Calculations on V3Au2 (I4/mmm) with r2SCAN+SOC yield a cell volume of 147.8 Å³ and a number of atoms in the cell of 10.

Calculations on TlBi23Al8O48 (P1) with r2SCANh yield a cell volume V of 1233 Å³, a number of atoms in the cell of 80 and a volume per atom of 15.41 Å³.

With DFT (r2SCAN), we obtain for Al3In5N8 (#8) a unit cell volume of 430.4 Å³ and a number of formula units Z of 2.

Calculations on CTiZr2 (#187) with DFT (PBEsol) yield a unit cell volume of 133.2 Å³ and a number of atoms in the cell of 8.

Calculations on NiO6PtTl2 (#12) with r2SCAN+U yield a conventional cell volume (Z = 2) of 236.2 Å³.

With r2SCAN+rVV10, we obtain for CaIn2O4 (calcium indate) (#227) a conventional cell volume of 792.4 Å³, a number of atoms in the cell of 56 and a volume per atom of 14.15 Å³.

Calculations on DyCuPb (F-43m) with DFT (r2SCAN) yield a unit-cell volume (12 atoms) of 281.8 Å³.

Calculations on BeCsS3V (#63) with hybrid DFT (HSE06) yield a unit cell volume (Z = 4) of 531.8 Å³.

With DFT (LDA), we obtain for Ge2P6Pb3Sn (#157) a conventional cell volume (12 atoms) of 324.5 Å³.

With hybrid DFT (HSE06), we obtain for V2Co (I4/mcm) a volume of the unit cell of 146.0 Å³ and a number of formula units Z of 4.

With DFT (LDA), we obtain for Sr2TiMnO6 (Fm-3m) a volume of the unit cell (40 atoms) of 437.6 Å³.

Calculations on Ca3AlNbO7 (I4mm) with DFT (PBEsol) yield a unit cell volume of 290.8 Å³ and a number of formula units Z of 2.

Calculations on Au2In3Ir (#123) with DFT (r2SCAN) yield a cell volume V of 113.3 Å³ and a number of formula units Z of 1.

Calculations on Co3Ni3PtW (#115) with EAM (force field) yield a unit cell volume of 94.53 Å³ and a number of atoms in the cell of 8.

With DFT (r2SCAN), we obtain for O5Sn2Zn3 (#160) a unit cell volume (hexagonal axes, 30 atoms) of 428.4 Å³.

Calculations on O6Pb2SnZr (#25) with DFT (LDA) yield a unit-cell volume (10 atoms) of 136.4 Å³.